Calculated properties

## Hg2CdTe2Se [Imm2, #44]
r2SCAN results
total magnetic moment per formula unit: 0.00 μB

## CrZr3N6 [Cmc21]
r2SCAN results
net moment: 0.00 μB per formula unit

## L12 VPd3
WC results
remark: not the ground state; doubtful
total magnetic moment: 1.24 μB per formula unit

## La2PtCuSn4 [I-42m]
r2SCAN results
magnetic moment: 0.00 μB per formula unit

## SmFeC2 [Amm2, #38]
r2SCAN results
remark: 4f moments left out
magnetic moment: 0.00 μB/formula unit

## Nd2CrN3 [Immm, #71]
PBE results
remark: 4f moments left out
magnetic moment: 0.00 μB per formula unit

## Rb2Ag2NpTe4 [C2/m, #12]
r2SCAN+rVV10 results
magnetic moment per formula unit: 0.00 μB

## Mg3Mn [Pm-3m, #221]
LDA results
remark: another spin order may be lower
total magnetic moment: 3.23 μB/formula unit

## NaNdTi2O6 [Pmc21, #26]
r2SCAN results
remark: 4f moments left out
total magnetic moment: 0.00 μB per formula unit

## Mn3BSb [Pm-3m, #221]
r2SCAN results
magnetic moment per formula unit: 10.6 μB

## Nb6Fe7 [R-3m, #166]
r2SCAN results
remark: other calculations of this phase find no net moment
magnetic moment: 12.21 μB/formula unit

## Mn4Co3Pt [P4/mmm]
HSE06 results
remark: another spin order may be lower
magnetic moment: 19.64 μB per formula unit

## DyCr4Al8 [I4/mmm]
LDA results
remark: 4f moments left out
net magnetic moment: 0.00 μB per formula unit

## AgBiI4 [Imma]
PBE results
net magnetic moment: 0.00 μB/formula unit

## FeCu2 [P21/m, #11]
PBEsol results
remark: not the ground state
magnetic moment: 0.00 μB/formula unit

## Sc7ZrV7O28(CO4) [Fmm2, #42]
HSE06 results
net magnetic moment: 0.00 μB per formula unit

## MnZn3Fe8O16 [P-4m2]
PBE+U results
remark: other calculations of this phase find no net moment
net moment: 35.0 μB per formula unit

## Sc2Zr3C4 [C2/m, #12]
r2SCAN results
total spin moment: 0.50 μB/formula unit

## Na3Ga3Te2O12 garnet
r2SCANh results
net magnetic moment per formula unit: 0.00 μB

## YbPdIn [P-62m]
r2SCAN results
magnetic moment per formula unit: 0.00 μB

## MnAuIn [F-43m]
r2SCAN results
remark: the magnetic order is undecided
magnetic moment per formula unit: 4.20 μB

## RbNi(CN)2Cl [I4/mmm, #139]
r2SCAN results
net moment per formula unit: 0.00 μB

## rock salt thorium(IV) carbide
r2SCAN+rVV10 results
total spin moment: 0.00 μB/formula unit

## HfTiMoCo [P4mm, #99]
PBEsol+SOC results
total magnetic moment: 0.22 μB/formula unit

## Ca2H2Te3 [R-3m, #166]
r2SCAN+rVV10 results
total magnetic moment: 0.00 μB per formula unit

## Rb5TeCl3 [R3m]
r2SCAN results
magnetic moment: 0.00 μB per formula unit

## 2H-niobium(IV) sulfide
optB86b-vdW results
magnetic moment per formula unit: 0.00 μB

## Rb3Sb7 [R3c, #161]
r2SCAN+rVV10 results
total spin moment per formula unit: 0.00 μB

## VNi7 [Fm-3m, #225]
PBEsol+SOC results
net moment: 1.39 μB/formula unit

## HfMnTe4 [P-3m1, #164]
HSE06 results
remark: another spin order may be lower
total spin moment per formula unit: 3.05 μB

## Fe2Co7Ni3 [Cm, #8]
r2SCAN results
remark: another spin order may be lower
total magnetic moment: 20.43 μB per formula unit

## Zr5CrN6 [C2/m, #12]
LDA results
remark: not the ground state
magnetic moment: 2.64 μB/formula unit